Calculated properties

| formula | space group | case | theory | first-shell Nb bond distance (max.) [Å] | strain perpendicular to the (001) plane [%] |
|---|---|---|---|---|---|
| Nb₃Ta₈ | C2/m | biaxial ε_∥ = -1%, (001) plane | r2SCAN meta-GGA | 2.890 | 1.151 |